Computed values

| crystal | space group | case | functional | result |
|---|---|---|---|---|
| LuS | Fm-3m | on the lattice of ScS | DFT-PBEsol | mean distance to the nearest neighbour 2.573 Å; mean distance from the Lu site to its 6 nearest neighbours 2.573 Å |
| (010) oP10-iron tetraboride surface | - | 13.2 Å thick film | DFT-PBEsol | mean distance to the nearest neighbour 1.745 Å; distance between the film's outermost nuclei 12.60 Å; shortest distance between two atoms 1.636 Å |